Computed values

## YZrAs [I4/mmm]
r2SCAN results
cell volume per atom: 22.2 Å^3/atom

## Cs2 F8 K1 Pa1 [I-4m2]
r²SCAN shifted to the HSE06 gap results
long-wavelength refractive index: 1.50
clamped-ion dielectric permittivity ε(∞): 2.24
589 nm refractive index: 1.51
Δn(λ → ∞): 0.001
birefringence Δn at 589 nm: 0.001
ν_d: 64

## ilmenite-type MnGeO3 [R-3], gap: HSE06, wavelength: 589, thickness: 500
r²SCAN with independent particles and HSE06's gap results
variation of the optical absorption onset with polarisation: 0.36 eV
optical absorption coefficient α at 589 nm: 0.00 per μm
photovoltaic efficiency limit for an absorber thickness of 500 nm: 0.2 %
ion-clamped dielectric constant within the independent-particle approximation (IPA): 3.77
ν_d: 38.6

## tetragonal Ba2HfS4(110)/rhombohedral YOF(01-12) heterostructure
r²SCAN+rVV10 with HSE06 band edges results
band offset VBM(Ba2HfS4) − VBM(YOF): 2.73 eV
band offset CBM(Ba2HfS4) − CBM(YOF): -2.30 eV

## Co1 O6 Sr1 W1 [C2]
r²SCAN+U results
size of the Co NMR quadrupolar coupling C_Q: 155 MHz
max. NQR freq. (Co): 33.0 MHz
main component V_zz of the EFG tensor at W: 13.3 ×10²¹ V/m²
asymmetry parameter of the electric field gradient at W: 0.08

## Ag1 Co2 Zr2 [P4/mbm]
PBEsol results
C33: 189.4 GPa
C44: 63.65 GPa
Hill-averaged Poisson ratio: 0.345
longitudinal wave speed c_L in a polycrystal: 5.117 km/s
transverse elastic wave velocity in the polycrystal: 2.491 km/s
Θ_D (elastic): 332.2 K

## Sb2 Si1 Ta4 [I4/mcm]
r2SCAN results
tantalum 5d occupation number per atom: 4.2
normalized first moment of the occupied Ta 5d projected density of states about E_F: -2.87 eV
silicon 3p occupation number per atom: 2.8
normalized first moment of the occupied Si 3p projected density of states about E_F: -5.16 eV
antimony 5s occupation number per atom: 1.5
normalized first moment of the occupied Sb 5s projected density of states about E_F: -10.49 eV

## Mn3 Rh4 Sn1 [I4/mmm]
r2SCAN results
real part of the dielectric constant at a wavelength of 633 nm: 0.57
imaginary dielectric function ε_2(633 nm): 20

## Rh5 Si1 Zn4 [P4/mmm]
r2SCAN results
reflectivity at 450 nm: 48 %
reflectivity at 550 nm: 50 %
reflectivity at 633 nm: 54 %
reflectivity at 650 nm: 54 %

## PdGa2 [Fm-3m]
r2SCAN results
ε_2 at 3 eV excluding the intraband (Drude) term: 16
ε_2 at 5 eV excluding the intraband (Drude) term: 3.8

## triclinic tetrathiafulvalene (C6H4S4), at 3 gigapascals
SCAN results
m_h* (harmonic average over directions): 1.848 m_0

## BiGa on amorphous ZrO2
r2SCAN results
remark: a learned potential made the glass; this method failed a lab check: effective work function on HfO₂
gate electrode EWF: 3.961 eV

## Pb6BiSb2I3 [C2/m]
r²SCAN+rVV10 results
electronic density of states N(E_F) with SO coupling: 0.05 per eV per atom

## C22H16N2O12 [P-1]
r²SCAN+rVV10 results
hole effective mass at 7° from the c axis: 11 m_0
hole mass 16° off the (010) normal: 32 m_0

## tungsten monoboride [P63/mmc], (10-11)-oriented surface
r2SCAN results
surface energy σ: 1.68 J m⁻²

## gallium selenite [P63/m]
r²SCAN shifted to the HSE06 gap results
n_⊥c (λ = 589 nm): 1.69
RI at 589 nm (along c): 1.79

## Sb2 Y6 Zn1 [P-62m]
r²SCAN+rVV10 results
net magnetization: 0.68 μB per atom

## Bi8 Te3 [R-3m], -3% uniaxial deformation along [0001]
SCAN+rVV10 results
strain-induced change in total energy: 3.271 meV/atom
uniaxial tensile stress (negative in compression): -1.084 GPa

## Au3 Pd12 Pt1 [P4/mmm]
r2SCAN results
magnetization: 0.21 T
spin polarization ratio at the Fermi level: -56 %

## FeSbF4 [C2/m]
r²SCAN+U results
net magnetization: 0.00 μB per atom

## Al14 Co3 Y2 [P63/mmc]
r2SCAN results
shear modulus: 81.1 GPa
E: 198 GPa
lateral contraction ratio ν: 0.22
volumetric mass density: 4.12 g/cm³
bulk modulus (K): 117 GPa
universal elastic anisotropy (A_U): 0.06

## paramelaconite (Cu4O3), for T = 300 K
r2SCAN results
median phonon mean free path for heat conduction: 51 nm
median group velocity of heat-carrying phonons: 2.1 km/s
median relaxation time τ of the heat carriers: 20 ps

## Pm-3m KZnF3(100) on P63/mmc WS2(0001)
r²SCAN+rVV10 with HSE06 band edges results
band offset VBM(KZnF3) − VBM(WS2): -2.63 eV
band offset CBM(KZnF3) − CBM(WS2): 2.25 eV

## Ca2 Mg9 Sr1 [R-3m]
r2SCAN results
11 component of the elastic stiffness tensor in Voigt notation: 60.5 GPa
12 component of the elastic stiffness tensor in Voigt notation: 18.6 GPa
13 component of the elastic stiffness tensor in Voigt notation: 15.0 GPa
33 component of the elastic stiffness tensor in Voigt notation: 67.6 GPa
44 component of the elastic stiffness tensor in Voigt notation: 22.1 GPa
14 component of the elastic stiffness tensor in Voigt notation: 3.9 GPa